{"compound": "HgTiMoO6", "space_group": "P3, #143", "method": "DFT-r2SCAN", "volume of the unit cell (Z = 1) [Å³]": 112.2}
{"compound": "Y3In2Ga3O12", "space_group": "Ia-3d", "method": "DFT-r2SCAN", "cell volume V (160 atoms) [Å³]": 1994}
{"compound": "Mg3Zn3Se5O", "space_group": "R32, #155", "method": "PBEsol+D3", "unit cell volume (hexagonal axes) [Å³]": 763.4, "number of formula units Z": 3, "volume per atom [Å³]": 21.21}
{"compound": "aluminum orthophosphate", "space_group": "I-4, #82", "method": "DFT-PBEsol", "conventional cell volume (Z = 2) [Å³]": 189.2}
{"compound": "2H-silicon carbide", "method": "DFT-PBEsol", "unit cell volume (Z = 2) [Å³]": 41.58}
{"compound": "RhPdB", "space_group": "Fdd2, #43", "method": "DFT-r2SCAN", "unit cell volume [Å³]": 579.4, "number of formula units Z": 16}
{"compound": "B2NP", "space_group": "P3m1, #156", "method": "r²SCAN+D3(BJ)", "unit cell volume (Z = 3) [Å³]": 119.6}
{"compound": "alpha-Sn", "space_group": "Fd-3m", "method": "DFT-HSE06", "cell volume [Å³]": 281.8, "number of atoms in the cell": 8}
{"compound": "Li4CeSc3Se8", "space_group": "R-3m, #166", "method": "DFT-r2SCAN", "unit cell volume (hexagonal axes, Z = 3) [Å³]": 1049, "volume per atom [Å³]": 21.86}
{"compound": "SrCaAsBr", "space_group": "P4/mmm, #123", "method": "DFT-r2SCAN", "unit cell volume (Z = 1) [Å³]": 118.3}
{"compound": "PbInAlF6", "space_group": "P312, #149", "method": "vdW-DF-C09", "unit-cell volume [Å³]": 154.5, "number of atoms in the cell": 9}
{"compound": "Zr3Ni2Ga", "space_group": "P4/mmm, #123", "method": "DFT-PBEsol", "unit cell volume [Å³]": 99.99, "number of formula units Z": 1}